First-principles data

## Ni2GeO4 in Fd-3m
DFT-HSE06 results
remark: without LO-TO splitting
highest-frequency Γ mode without LO–TO splitting: 771 cm-1

## Al(TeO3)F in P2_1/c
DFT-r2SCAN results
remark: without LO-TO splitting
highest-frequency Γ mode without LO–TO splitting: 823 cm-1

## Sc2RuNi in Fm-3m
DFT-r2SCAN results
remark: without LO-TO splitting
highest-frequency Γ mode without LO–TO splitting: 274 cm-1

## In3GaP3As in Pm, -0.75% equibiaxial strain in (001)
PET-OMAD-S+D3(BJ) (machine-learned potential) results
remark: without LO-TO splitting
highest-frequency Γ mode without LO–TO splitting: 359 cm-1

## ZnScAlS4 in Imma
DFT-r2SCAN results
remark: without LO-TO splitting
highest-frequency Γ mode without LO–TO splitting: 406 cm-1

## KNaS in Pnma
DFT-r2SCAN results
remark: without LO-TO splitting
highest-frequency Γ mode without LO–TO splitting: 230 cm-1

## CoNiAgIr in Pmm2
PET-OMat-S (machine-learned potential) results
remark: without LO-TO splitting
highest-frequency Γ mode without LO–TO splitting: 244 cm-1

## Ca4SnS5 in I4
DFT-r2SCAN results
remark: without LO-TO splitting
highest-frequency Γ mode without LO–TO splitting: 247 cm-1

## CdGaSbSe in R3m
r2SCAN+rVV10 results
remark: without LO-TO splitting
highest-frequency Γ mode without LO–TO splitting: 227 cm-1

## Ag2HgGeSe3S in Cm
r2SCAN+rVV10 results
remark: has imaginary modes; without LO-TO splitting
highest-frequency Γ mode without LO–TO splitting: 366 cm-1

## WMo3Se8 in P-6m2, +1.5% uniaxial strain along [11-20], other dimensions held
rVV10 results
remark: without LO-TO splitting
highest-frequency Γ mode without LO–TO splitting: 328 cm-1

## Mg2Y in Fd-3m
SevenNet-l3i5 (machine-learned potential) results
remark: without LO-TO splitting
highest-frequency Γ mode without LO–TO splitting: 334 cm-1

## Ti2Mo5 in C2/m
DFT-PBEsol results
remark: without LO-TO splitting
highest-frequency Γ mode without LO–TO splitting: 286 cm-1

## Mg2TeSe in I-42d
r2SCAN+rVV10 results
remark: without LO-TO splitting
highest-frequency Γ mode without LO–TO splitting: 308 cm-1

## CaSeS in Cmcm
rev-vdW-DF2 results
remark: without LO-TO splitting
highest-frequency Γ mode without LO–TO splitting: 340 cm-1

## BaPdCdGa in R3m, fixed BaPdInGa cell
DFT-r2SCAN results
remark: without LO-TO splitting
highest-frequency Γ mode without LO–TO splitting: 172 cm-1